r2SCAN+U run on orthorhombic CoCrO(PO4) (Imma) finished: formation energy per atom = -2.19 eV atom⁻¹
r2SCAN run on rutile FeO2 finished: ΔG_O* − ΔG_OH* = 1.95 eV, free energy of adsorption ΔG_ads of OH = 1.93 eV, unsigned offset of the step free energy ΔG(OH → O) from 1.6 eV = 0.35 eV
r2SCAN+rVV10 run on BaMgBi2 (P21/m) finished: net magnetization = 0.00 μ_B/atom
r2SCAN+rVV10 run on BaCuSn2 (Cmcm) finished: photon-energy span of the hyperbolic band = 0.00 eV, C* = 4, L* value = 75, a* (CIE 1976 L*a*b*) = 0.00, b* component in CIE L*a*b* color space = 4, minimum principal-axis plasma energy ħω_p,min = 2.68 eV